DFT results

Task: estimate the r²SCAN result for trigonal Eu2ZnVO2S2 in P3m1.
Answer: per-atom electron population of the occupied V(3d) states 3.6, band center ε_3d − EF of occupied V states -2.18 eV, per-atom electron population of the occupied O(2p) states 4.9, band center ε_2p − EF of occupied O states -5.21 eV, per-atom electron population of the occupied S(3p) states 4.9 and band center ε_3p − EF of occupied S states -5.10 eV

Q: What does GGA-PBEsol give for orthorhombic Ga4AlSb5 in Imm2?
A: The enthalpy of formation is -0.1 eV/atom.